Calculated properties

r²SCAN gives rhombohedral Al1 O3 Rh1 in R3m, rhombohedral (temperature: 300, grain: 20) a lattice thermal conductivity in its best direction at 300 K by the Boltzmann equation in r2SCAN of 113.23 W/(m K), a lattice thermal conductivity in its worst direction at 300 K by the Boltzmann equation in r2SCAN of 49.06 W/(m K), a ratio of the best direction's lattice thermal conductivity to the worst's at 300 K by the Boltzmann equation in r2SCAN of 2.31, a mean lattice thermal conductivity with one isotope of each element at 300 K by the Boltzmann equation in r2SCAN of 91.96 W/(m K), a mean width of the phonons, as a share of their frequency, at 300 K by the Boltzmann equation in r2SCAN of 0.4 % and a share of the lattice thermal conductivity that is tunnelling between modes at 300 K by the Boltzmann equation in r2SCAN of 0.0 %. r²SCAN predicts that rhombohedral calcium zirconate (CaZrO₃) in R3c, rhombohedral (temperature: 300) has a lattice thermal conductivity in its best direction at 300 K by the Boltzmann equation in r2SCAN of 8.85 W/(m K), a lattice thermal conductivity in its worst direction at 300 K by the Boltzmann equation in r2SCAN of 8.46 W/(m K), a ratio of the best direction's lattice thermal conductivity to the worst's at 300 K by the Boltzmann equation in r2SCAN of 1.05, a mean lattice thermal conductivity with one isotope of each element at 300 K by the Boltzmann equation in r2SCAN of 8.80 W/(m K), a mean width of the phonons, as a share of their frequency, at 300 K by the Boltzmann equation in r2SCAN of 1.9 % and a share of the lattice thermal conductivity that is tunnelling between modes at 300 K by the Boltzmann equation in r2SCAN of 5 %. r²SCAN predicts that alpha-PbAlO(BO₃) (temperature: 300) has a lattice thermal conductivity in its best direction at 300 K by the Boltzmann equation in r2SCAN of 6.42 W/(m K), a mean lattice thermal conductivity with one isotope of each element at 300 K by the Boltzmann equation in r2SCAN of 5.16 W/(m K), a share of the heat-carrying phonons' scattering that is by four-phonon collisions at 300 K by the Boltzmann equation in r2SCAN of 4 % and a free path beyond which half of the heat is carried at 300 K by the Boltzmann equation in r2SCAN of 40.1 nm. r²SCAN gives orthorhombic lithium zinc vanadate (LiZnVO₄) in Cmcm, orthorhombic (temperature: 300) a lattice thermal conductivity in its best direction at 300 K by the Boltzmann equation in r2SCAN of 4.55 W/(m K), a mean lattice thermal conductivity with one isotope of each element at 300 K by the Boltzmann equation in r2SCAN of 4.29 W/(m K), a share of the heat-carrying phonons' scattering that is by four-phonon collisions at 300 K by the Boltzmann equation in r2SCAN of 9 %, a free path beyond which half of the heat is carried at 300 K by the Boltzmann equation in r2SCAN of 17.0 nm, a lattice thermal conductivity along a at 300 K by the Boltzmann equation in r2SCAN of 4.25 W/(m K) and a lattice thermal conductivity along b at 300 K by the Boltzmann equation in r2SCAN of 3.98 W/(m K). r²SCAN predicts that KBaSb in F-43m (temperature: 300) has a lattice thermal conductivity in its best direction at 300 K by the Boltzmann equation in r2SCAN of 2.84 W/(m K), a mean lattice thermal conductivity with one isotope of each element at 300 K by the Boltzmann equation in r2SCAN of 2.85 W/(m K), a share of the heat-carrying phonons' scattering that is by four-phonon collisions at 300 K by the Boltzmann equation in r2SCAN of 8 % and a free path beyond which half of the heat is carried at 300 K by the Boltzmann equation in r2SCAN of 33.8 nm. r²SCAN gives cubic F3 Li1 Ra1 in Pm3̄m, cubic (temperature: 300) a lattice thermal conductivity in its best direction at 300 K by the Boltzmann equation in r2SCAN of 2.64 W/(m K), a lattice thermal conductivity in its worst direction at 300 K by the Boltzmann equation in r2SCAN of 2.64 W/(m K), a ratio of the best direction's lattice thermal conductivity to the worst's at 300 K by the Boltzmann equation in r2SCAN of 1.00, a mean lattice thermal conductivity with one isotope of each element at 300 K by the Boltzmann equation in r2SCAN of 2.65 W/(m K), a mean width of the phonons, as a share of their frequency, at 300 K by the Boltzmann equation in r2SCAN of 6.4 % and a share of the lattice thermal conductivity that is tunnelling between modes at 300 K by the Boltzmann equation in r2SCAN of 12 %. r²SCAN+rVV10 gives orthorhombic barium bromide (BaBr₂) in Amm2, orthorhombic (temperature: 300) a lattice thermal conductivity in its best direction at 300 K by the Boltzmann equation in r2SCAN of 0.53 W/(m K), a mean lattice thermal conductivity with one isotope of each element at 300 K by the Boltzmann equation in r2SCAN of 0.50 W/(m K), a share of the heat-carrying phonons' scattering that is by four-phonon collisions at 300 K by the Boltzmann equation in r2SCAN of 14 % and a free path beyond which half of the heat is carried at 300 K by the Boltzmann equation in r2SCAN of 5.6 nm. r²SCAN gives NaLiZnS2 in P3m1 (temperature: 300) a lattice thermal conductivity in its best direction at 300 K by the Boltzmann equation in r2SCAN of 4.16 W/(m K), a lattice thermal conductivity in r2SCAN at 300 K in the worst direction of 1.85 W/(m K), a ratio of the lattice thermal conductivity in r2SCAN at 300 K in the best direction to that in the worst of 2.2, a mean lattice thermal conductivity with one isotope of each element at 300 K by the Boltzmann equation in r2SCAN of 3.45 W/(m K), a mean width of the phonons, as a share of their frequency, in r2SCAN at 300 K of 2.6 % and a share of the heat-carrying phonons' scattering that is by four-phonon collisions at 300 K by the Boltzmann equation in r2SCAN of 9 %. r²SCAN predicts that rhombohedral sodium yttrium oxide (NaYO₂) in R3̄m, rhombohedral (temperature: 300, grain: 20) has a lattice thermal conductivity in its best direction at 300 K by the Boltzmann equation in r2SCAN of 10.32 W/(m K), a mean lattice thermal conductivity with one isotope of each element at 300 K by the Boltzmann equation in r2SCAN of 8.31 W/(m K), a share of the heat-carrying phonons' scattering that is by four-phonon collisions at 300 K by the Boltzmann equation in r2SCAN of 12 % and a free path beyond which half of the heat is carried at 300 K by the Boltzmann equation in r2SCAN of 20.8 nm. r²SCAN gives zircon-type lanthanum vanadate (temperature: 300, grain: 20) a lattice thermal conductivity in its best direction at 300 K by the Boltzmann equation in r2SCAN of 9.96 W/(m K), a mean lattice thermal conductivity with one isotope of each element at 300 K by the Boltzmann equation in r2SCAN of 8.11 W/(m K), a share of the heat-carrying phonons' scattering that is by four-phonon collisions at 300 K by the Boltzmann equation in r2SCAN of 8 % and a free path beyond which half of the heat is carried at 300 K by the Boltzmann equation in r2SCAN of 37.9 nm. r²SCAN predicts that PrAcO2Te in Cmcm has a lattice thermal conductivity in its best direction at 300 K by the Boltzmann equation in r2SCAN of 7.65 W/(m K), a free path beyond which half of the heat is carried at 300 K by the Boltzmann equation in r2SCAN of 32.9 nm, a mean lattice thermal conductivity with one isotope of each element at 300 K by the Boltzmann equation in r2SCAN of 6.02 W/(m K) and a share of the heat-carrying phonons' scattering that is by four-phonon collisions at 300 K by the Boltzmann equation in r2SCAN of 10 %. r²SCAN gives tetragonal zinc cyanamide (ZnCN₂) in I4̄m2, tetragonal (temperature: 300) a lattice thermal conductivity in its best direction at 300 K by the Boltzmann equation in r2SCAN of 11.63 W/(m K), a lattice thermal conductivity in r2SCAN at 300 K in the worst direction of 7.43 W/(m K), a ratio of the lattice thermal conductivity in r2SCAN at 300 K in the best direction to that in the worst of 1.6, a mean lattice thermal conductivity with one isotope of each element at 300 K by the Boltzmann equation in r2SCAN of 10.44 W/(m K), a mean width of the phonons, as a share of their frequency, at 300 K by the Boltzmann equation in r2SCAN of 2.3 % and a free path beyond which half of the heat is carried at 300 K by the Boltzmann equation in r2SCAN of 20.1 nm. r²SCAN predicts that orthorhombic barium yttrium oxide (BaY₂O₄) in Pnma, orthorhombic (temperature: 300) has a lattice thermal conductivity in its best direction at 300 K by the Boltzmann equation in r2SCAN of 8.63 W/(m K), a mean lattice thermal conductivity with one isotope of each element at 300 K by the Boltzmann equation in r2SCAN of 5.30 W/(m K), a share of the heat-carrying phonons' scattering that is by four-phonon collisions at 300 K by the Boltzmann equation in r2SCAN of 5 % and a free path beyond which half of the heat is carried at 300 K by the Boltzmann equation in r2SCAN of 30.6 nm. r²SCAN gives hexagonal Cs1 S2 Tm1 in P6₃/mmc, hexagonal (temperature: 300) a lattice thermal conductivity in its best direction at 300 K by the Boltzmann equation in r2SCAN of 4.59 W/(m K), a mean lattice thermal conductivity with one isotope of each element at 300 K by the Boltzmann equation in r2SCAN of 3.91 W/(m K), a share of the heat-carrying phonons' scattering that is by four-phonon collisions at 300 K by the Boltzmann equation in r2SCAN of 11 % and a free path beyond which half of the heat is carried at 300 K by the Boltzmann equation in r2SCAN of 26.0 nm. r²SCAN gives AgGaS2 in C222 (temperature: 300) a lattice thermal conductivity in its best direction at 300 K by the Boltzmann equation in r2SCAN of 1.11 W/(m K), a lattice thermal conductivity in its worst direction at 300 K by the Boltzmann equation in r2SCAN of 0.70 W/(m K), a ratio of the best direction's lattice thermal conductivity to the worst's at 300 K by the Boltzmann equation in r2SCAN of 1.58, a mean lattice thermal conductivity with one isotope of each element at 300 K by the Boltzmann equation in r2SCAN of 0.89 W/(m K), a mean width of the phonons, as a share of their frequency, in r2SCAN at 300 K of 3.4 % and a share of the lattice thermal conductivity that is tunnelling between modes in r2SCAN at 300 K of 18 %. r²SCAN predicts that LiReN2 in P63/mmc (temperature: 300) has a lattice thermal conductivity in its best direction at 300 K by the Boltzmann equation in r2SCAN of 73.45 W/(m K), a lattice thermal conductivity in r2SCAN at 300 K in the worst direction of 9.31 W/(m K), a ratio of the lattice thermal conductivity in r2SCAN at 300 K in the best direction to that in the worst of 7.9, a mean lattice thermal conductivity with one isotope of each element at 300 K by the Boltzmann equation in r2SCAN of 54.20 W/(m K), a mean width of the phonons, as a share of their frequency, in r2SCAN at 300 K of 1.3 % and a share of the lattice thermal conductivity that is tunnelling between modes at 300 K by the Boltzmann equation in r2SCAN of 0.0 %.